Calculated properties

formula; space group; measured; functional; remark; result
TaMoSn; P4/nmm; -; r2SCAN; -; "density 11.71 g/cc; cohesive energy (E_coh) 5.49 eV per atom; electronic density of states at the Fermi level N(EF) 0.554 per eV per atom"
Hf4Ir2Pd2Sn2SbAs; Pm; -; r2SCAN; -; "density 13.02 g/cc; energy relative to competing phases 259 meV atom⁻¹; cohesive energy (E_coh) 5.64 eV per atom; electronic density of states at the Fermi level N(EF) 0.07 per eV per atom"
SrLaGaTiO6; R3; -; r2SCAN; -; "density 6.18 g/cc; energy relative to competing phases 3 meV atom⁻¹; cohesive energy (E_coh) 6.24 eV per atom"
3R-silver aluminum oxide; -; -; r2SCAN+rVV10; -; "density 6.36 g/cc; energy relative to competing phases -60 meV atom⁻¹; cohesive energy (E_coh) 5.37 eV per atom"
VIr2Ni2; C2/m; -; r2SCAN; -; "density 14.70 g/cc; mean NN distance 2.556 Å; unit-cell edge length a 8.140 Å; cell length b 3.690 Å; cell parameter along the c axis 5.740 Å; angle β between the conventional lattice vectors a and c 133.6 °"
AgTa2Te4; C2/m; -; r2SCAN; -; "density 9.05 g/cc; energy relative to competing phases 46 meV atom⁻¹; cohesive energy (E_coh) 4.30 eV per atom; electronic density of states at the Fermi level N(EF) 0.42 per eV per atom"
Ba2PdGa7; P-4m2; -; r2SCAN; -; density 6.54 g/cc
ZrB3; P-3m1; -; r2SCAN; -; "density 5.38 g/cc; energy relative to competing phases 53 meV atom⁻¹; cohesive energy (E_coh) 6.81 eV per atom; electronic density of states at the Fermi level N(EF) 0.13 per eV per atom"
zirconium-beryllium-titanium-copper-nickel glass (41 at.% Zr, 23 at.% Be, 14 at.% Ti, 12 at.% Cu and 10 at.% Ni); -; -; r2SCAN; a learned potential made the glass; density 6.05 g/cc
YNbPd2Se5; C2/m; -; r2SCAN+rVV10; -; "density 6.77 g/cc; energy relative to competing phases 181 meV atom⁻¹; cohesive energy (E_coh) 4.64 eV per atom; electronic density of states at the Fermi level N(EF) 0.39 per eV per atom"
HgTe; P-3m1; HgTe (F-43m): density = 8.17 g/cm³; rev-vdW-DF2; -; "density 7.935 g/cc; mean NN distance 2.848 Å; unit-cell edge length a 4.660 Å; ⟨dNN⟩ (Hg site, 7-fold coordination) 3.184 Å"
RbMgPO4; Pna21; -; r2SCAN; -; density 3.06 g/cc
HfSn2; P6_222; -; r2SCAN; -; "density 10.34 g/cc; energy relative to competing phases -2 meV atom⁻¹; cohesive energy (E_coh) 4.56 eV per atom; electronic density of states at the Fermi level N(EF) 0.38 per eV per atom"
Si-K-O glass (cation ratio Si:K = 74:26); -; -; r2SCAN+rVV10; a learned potential made the glass; "density 2.267 g/cc; tensile modulus 42.007 GPa; mean coordination of the cations 4.678; mean bond length 2.088 Å; formation energy per atom -2.857 eV per atom"
MgGa2Ge2; P-3m1; -; r2SCAN+rVV10; -; "density 5.19 g/cc; energy relative to competing phases 73 meV atom⁻¹; cohesive energy (E_coh) 3.23 eV per atom; electronic density of states at the Fermi level N(EF) 0.24 per eV per atom"
IGZO glass (Zn:Ga:In = 38:37:25); -; -; r2SCAN+rVV10; a learned potential made the glass; density 5.71 g/cc